Simulation summary

sodium cadmium bromide (Na2CdBr4) (space group Cmmm, No. 65) / r²SCAN+rVV10 / energy above the convex hull 5 meV atom⁻¹ / cohesive energy 2.83 eV per atom / mass per unit volume 4.01 g/cm³
C4H12Cl4N2Pt (space group Cmce) / r²SCAN+rVV10 / energy above the convex hull 103 meV atom⁻¹ / cohesive energy 3.89 eV per atom / mass per unit volume 2.72 g/cm³ / formation energy E_f calculated with spin–orbit coupling (SOC) -0.414 eV per atom
potassium osmium oxide (K4OsO5) (space group C2, No. 5) / r2SCAN / energy above the convex hull 24 meV atom⁻¹ / cohesive energy 4.12 eV per atom / mass per unit volume 3.90 g/cm³ / formation energy E_f calculated with spin–orbit coupling (SOC) -1.545 eV per atom
zinc tin tungsten oxide (ZnSnWO6) (space group P-31c, No. 163) / r2SCAN / energy above the convex hull 110 meV atom⁻¹ / cohesive energy 5.25 eV per atom / mass per unit volume 7.67 g/cm³ / formation energy E_f calculated with spin–orbit coupling (SOC) -1.932 eV per atom
sodium yttrium rhodium oxide (Na3Y2RhO6) (space group C2/m, No. 12) / r2SCAN / energy above the convex hull 49 meV atom⁻¹ / cohesive energy 5.27 eV per atom / mass per unit volume 4.87 g/cm³
zirconium molybdenum sulfide (ZrMo6S8) (space group R-3, No. 148) / r2SCAN / energy above the convex hull 16 meV atom⁻¹ / cohesive energy 5.14 eV per atom / mass per unit volume 5.85 g/cm³
AgMnP2S6 (space group C2, No. 5) / r²SCAN+rVV10 / energy above the convex hull 9 meV atom⁻¹ / cohesive energy 3.66 eV per atom / mass per unit volume 3.36 g/cm³
barium nickel cobalt chloride (BaNiCo2Cl8) (space group P-3, No. 147) / r²SCAN+U / energy above the convex hull 60 meV atom⁻¹ / mass per unit volume 3.46 g/cm³
CaMgF4 (space group C2/c) / r2SCAN / energy above the convex hull 36 meV atom⁻¹ / cohesive energy 5.22 eV per atom / mass per unit volume 3.18 g/cm³
Cs2UI2Cl4 (space group I4/mmm, No. 139) / r²SCAN+U / energy above the convex hull 8 meV atom⁻¹ / mass per unit volume 4.15 g/cm³
C15H14F2O3S (space group P-1, No. 2) / r²SCAN+rVV10 / energy above the convex hull 230 meV atom⁻¹ / cohesive energy 4.93 eV per atom / mass per unit volume 1.62 g/cm³
BiZnF5 (space group C2/c) / r2SCAN / energy above the convex hull 137 meV atom⁻¹ / cohesive energy 3.63 eV per atom / mass per unit volume 5.37 g/cm³ / formation energy E_f calculated with spin–orbit coupling (SOC) -2.379 eV per atom
ordered Rb0.5Li0.5NdSe2 (space group Cmcm, No. 63) / r²SCAN+rVV10 (remark: 4f levels left out) / energy above the convex hull 0.0 meV atom⁻¹ / mass per unit volume 5.06 g/cm³
RbPuO(AsO4) (space group C2/c) / r2SCAN / energy above the convex hull 27 meV atom⁻¹ / cohesive energy 4.99 eV per atom / mass per unit volume 5.97 g/cm³ / formation energy E_f calculated with spin–orbit coupling (SOC) -2.370 eV per atom
strontium cobalt scandium oxide (Sr2CoScO5) (space group P2_1, No. 4) / r²SCAN+U / energy above the convex hull 76 meV atom⁻¹ / mass per unit volume 4.95 g/cm³
rubidium lithium magnesium fluoride (RbLi2Mg2F7) (space group I4/mmm, No. 139) / r2SCAN / energy above the convex hull 16 meV atom⁻¹ / cohesive energy 4.60 eV per atom / mass per unit volume 3.49 g/cm³
vanadium cobalt iridium silicide (V2CoIrSi2) (space group Pm, No. 6) / r2SCAN / energy above the convex hull 65 meV atom⁻¹ / cohesive energy 5.69 eV per atom / mass per unit volume 7.92 g/cm³ / formation energy E_f calculated with spin–orbit coupling (SOC) -0.604 eV per atom
Rb3Ac2PuO6 (space group C2/m) / r2SCAN / energy above the convex hull 22 meV atom⁻¹ / cohesive energy 5.18 eV per atom / mass per unit volume 7.13 g/cm³ / formation energy E_f calculated with spin–orbit coupling (SOC) -2.709 eV per atom
Na3CoF6 (space group P21/c) / r²SCAN+U / energy above the convex hull 0.0 meV atom⁻¹ / mass per unit volume 3.31 g/cm³
SrMnF6 (space group R-3m) / r²SCAN+U / energy above the convex hull 0.0 meV atom⁻¹ / mass per unit volume 4.30 g/cm³ [observed: density = 4.43 g/cm³ (BaGeF6 type, powder, X-ray density)]
SrGe2S5 (space group Fd-3m, No. 227) / r²SCAN+rVV10 / energy above the convex hull 3 meV atom⁻¹ / cohesive energy 4.13 eV per atom / mass per unit volume 3.31 g/cm³
Tl5PuTe4 (space group C2/m) / r²SCAN+rVV10 / energy above the convex hull 33 meV atom⁻¹ / cohesive energy 3.14 eV per atom / mass per unit volume 8.49 g/cm³ / formation energy E_f calculated with spin–orbit coupling (SOC) -0.529 eV per atom
yttrium borate (space group R-3c, No. 167) / r2SCAN / energy above the convex hull 32 meV atom⁻¹ / cohesive energy 7.11 eV per atom / mass per unit volume 4.13 g/cm³
rubidium plutonium oxide (Rb2Pu2O5) (space group P4/mmm, No. 123) / r2SCAN / energy above the convex hull 127 meV atom⁻¹ / cohesive energy 5.18 eV per atom / mass per unit volume 7.28 g/cm³ / formation energy E_f calculated with spin–orbit coupling (SOC) -2.748 eV per atom